B2Os3Sc [P6/mmm] by r²SCAN → E_f -0.34 eV/atom
Ga6Hf3V2 [Pmmn] by r²SCAN → E_f -0.49 eV/atom
ordered AgIn0.5Ga0.5Te2 [I-42m] by GGA-PBEsol → E_f -0.21 eV/atom
NbMoO5F [Pm] by r²SCAN+rVV10 → E_f -2.55 eV/atom